Within DFT-HSE06, Cs2YbCl4 [I4/mmm] (at 4.5 GPa) (remark: doubtful) is found to have a volume of 31 A^3/atom.
Within DD-RSH-CAM, a Mo interstitial in 3R-molybdenum disulphide [R3m, rhombohedral] is found to have a (2+/+) charge transition level above the VBM of 0.46 eV, a (2+/+) charge transition level below the CBM of 0.88 eV, a (+/0) charge transition level above the VBM of 1.19 eV and a (+/0) charge transition level below the CBM of 0.15 eV.
Within DFT-HSE06, triclinic Ca4Mn3SbO12 [P-1, triclinic] is found to have a computed VBM–CBM gap of 0.0 eV.
Within r²SCAN with spin–orbit coupling, hole transport in tetragonal Zn3P2S8 [P-4n2, tetragonal] is found to have a S at carrier concentration 1e+18 cm⁻³ and T = 900 K of 721 uV/K, a S at carrier concentration 1e+19 cm⁻³ and T = 900 K of 523 uV/K, a S at carrier concentration 1e+20 cm⁻³ and T = 900 K of 328 uV/K and a S at carrier concentration 1e+21 cm⁻³ and T = 900 K of 154 uV/K.
Within DFT (LDA), tetragonal YAlO2S [P4mm, tetragonal] ((001) plane strained biaxially by -1.2%) is found to have a volume of 14 A^3/atom.
Ba3NiON2 [P4/mmm] was studied in DFT-r2SCAN, where its energy above the convex hull equals 4 meV per atom, its E_coh equals 4.54 eV/atom and its mass density equals 5.71 g/cm3.
rhombohedral ZnSi2Te [R3m, rhombohedral] (temperature: 300, mass of: Si, mass: 9.0) was studied in Boltzmann equation in r²SCAN+rVV10, with Si's mass set to 9, where its wave-like tunneling fraction of the lattice thermal conductivity at 300 K from the Boltzmann transport equation in r2SCAN with the mass of one element altered equals 0.18 %, its four-phonon contribution to the total scattering rate of heat-carrying phonons at 300 K with one element's mass modified (BTE, r2SCAN) equals 15.0 %, its mean free path Λ50 at which the normalized cumulative κ_lat reaches 0.5 (r²SCAN BTE, one element's mass modified, T = 300 K) equals 54.7 nm, its a-axis lattice thermal conductivity κ_lat at 300 K with mass substitution on one element (r2SCAN, phonon BTE) equals 38.98 W/m·K, its b-axis lattice thermal conductivity at 300 K (BTE, r2SCAN) with the atomic mass of one element changed equals 38.98 W/m·K and its c-axis lattice thermal conductivity at 300 K from the Boltzmann transport equation in r2SCAN with the atomic mass of one element altered equals 18.66 W/m·K.
Within vdW-DF3-opt1, beta-lead(IV) oxide ((100) plane strained biaxially by -2.4%) is found to have an elastic strain energy of 3.422 meV per atom and a mean in-plane normal stress in the tension-positive convention of -2.480 GPa.